Computed values

CoPd2Te2 (Ibam) / r²SCAN / crystallographic density Dx: 9.55 g/cm^3 / cohesive energy (E_coh): 3.72 eV atom⁻¹ / DOS(EF): 0.39 per eV per atom
MnOsN2 (Pc) / r²SCAN / theoretical band gap: 0.00 eV
ordered CsI0.75Br0.25 (Im-3m) / PBE / electron effective mass: 0.29 m₀
CuFeCl4 (P-42c) / r²SCAN+U / crystallographic density Dx: 2.90 g/cm^3 / energy above the convex hull of competing phases: 59 meV atom⁻¹
Ba2BiNbO6 (R-3) / HSE06 / formation enthalpy: -2.50 eV atom⁻¹
HfFe6Ge6 (P6/mmm), no spin / r²SCAN+rVV10 (remark: doubtful: it includes the strain energy of another functional's geometry) / energy relative to the ferromagnetically initialized state: 578.0 meV per Fe atom
YTiO2N (P212121) / HSE06+D3 / theoretical lowest direct bandgap: 2.98 eV / crystallographic density Dx: 5.50 g/cm^3 / energy above the convex hull of competing phases: 60 meV atom⁻¹
Pt/Pd(111) (ε = +2%) / RPBE / lowest exchange energy Eex with the second layer: -0.08 eV / height of OH above the scaling line: 0.30 eV
MgSbS2Br (C2/m) / rev-vdW-DF2 / crystallographic density Dx: 4.13 g/cm^3 / energy above the convex hull of competing phases: -25 meV atom⁻¹
hexagonal NiSe (P63/mmc), double counting: following, kelvin: 600 / PBEsol+DMFT at 600 K, paramagnetic / charge gap of the paramagnetic DMFT solution: 0.0 eV / m*/m_band (DMFT): 1.5 / Sommerfeld coefficient γ per formula unit from DMFT: 4.8 mJ/(mol K²) / largest screened local moment along one axis from paramagnetic DMFT: 0.2 μ_B / largest instantaneous local magnetic moment along one axis from DMFT: 1.06 μ_B
TlCdAsTe3 (Pc) / HSE06 / theoretical lowest direct bandgap: 1.16 eV
PdAuBe (P4mm) / r²SCAN / crystallographic density Dx: 13.01 g/cm^3 / cohesive energy (E_coh): 4.10 eV atom⁻¹ / DOS(EF): 0.312 per eV per atom
hexagonal diamond Si, biaxially strained by -3% in the (10-10) plane / r²SCAN / E(ε) − E(0): 27.27 meV atom⁻¹ / half-trace of the in-plane stress tensor (compression negative): -7.522 GPa
KBa2NH2 (P-3m1) / r²SCAN+rVV10 / average volume per atom: 23.1 Å³/atom
RbLuSe2 (P63/mmc) / HSE06 / theoretical lowest direct bandgap: 3.18 eV
Bi25O24Cl27 (Cmmm), non-spin-polarized / r²SCAN+rVV10 / crystallographic density Dx: 7.15 g/cm^3 / cohesive energy (E_coh): 3.67 eV atom⁻¹
ordered In0.5Al0.5P0.5As0.5 (Pmm2), biaxially strained by -1% in the (001) plane / HSE06@PBE / theoretical min. direct gap: 1.851 eV
CuTiGe (Cmcm) / PBE / DOS near EF (about ±0.2 eV): 0.687 states/eV per atom
Pd6SnBi2 (I4mm) / r²SCAN / crystallographic density Dx: 11.22 g/cm^3 / energy above the convex hull of competing phases: 23 meV atom⁻¹ / cohesive energy (E_coh): 3.96 eV atom⁻¹ / DOS(EF): 0.37 per eV per atom
TaNSe (P3m1) / r²SCAN+rVV10 / crystallographic density Dx: 8.59 g/cm^3 / cohesive energy (E_coh): 6.26 eV atom⁻¹
TiMoN (I41md) / PBEsol / single-crystal elastic constant C33: 182.1 GPa / single-crystal elastic constant C44: 91.86 GPa / Poisson's ratio (Hill): 0.299 / polycrystalline longitudinal elastic wave velocity vl: 6.619 km/s / speed of sound (shear waves, polycrystal): 3.542 km/s / Debye temperature from elastic constants: 517.0 K
NaCaAcCl6 (P3) / r²SCAN / self-trapping energy of the hole polaron: 1.01 eV / STH level depth: 2.75 eV
Pd2Cd3 (P-3m1), in the Pd2In3 lattice / rev-vdW-DF2 / DOS near EF (about ±0.2 eV): 0.384 states/eV per atom
TlSeH (P21/m) / r²SCAN, averaged at 300 K / average hole effective mass: 0.34 m₀
ordered Ga0.4Al0.6Sb (Cm), -4.5% biaxial strain in (001), no Poisson relaxation / PBE / harmonic mean of the directional hole effective masses: 0.146 m₀ / E(ε) − E(0): 48.80 meV atom⁻¹ / half-trace of the in-plane stress tensor (compression negative): -6.296 GPa
KMgAs (P4/nmm) / r²SCAN+rVV10 / crystallographic density Dx: 2.91 g/cm^3 / energy above the convex hull of competing phases: -125 meV atom⁻¹ / cohesive energy (E_coh): 2.79 eV atom⁻¹
LiSrBi (F-43m) / r²SCAN+rVV10 / crystallographic density Dx: 4.79 g/cm^3 / cohesive energy (E_coh): 2.88 eV atom⁻¹
RuPt2Ni2Si4 (P3m1) / RPBE / formation enthalpy: -0.25 eV atom⁻¹
ZnMnFe2O6 (R3) / PBE / formation enthalpy: -1.35 eV atom⁻¹
hcp Zn (P63/mmc), biaxially strained by +2.4% in the (0001) plane / PBEsol+D3(BJ) / direction-averaged Drude plasma frequency: 9.061 eV / ωp (basal plane): 7.940 eV / ωp ∥ c: 10.96 eV / mean ρ0 × λ over crystal directions: 8.475 10⁻¹⁶ Ω m² / basal-plane resistivity scaling figure of merit (ρ0λ): 10.24 10⁻¹⁶ Ω m² / ρλ along the c-axis: 6.304 10⁻¹⁶ Ω m² [lab value: unstrained Zn (P63/mmc): plasma energy 10 eV, plasma energy 10.01 eV]
AgI (P-3m1) / r²SCAN+D4 / crystallographic density Dx: 5.99 g/cm^3 [lab value: AgI (iodyrite (hexagonal), P63mc): density 5.6 g/cm³]
K2NiO3 (Immm) / r²SCAN+rVV10 / theoretical band gap: 0.00 eV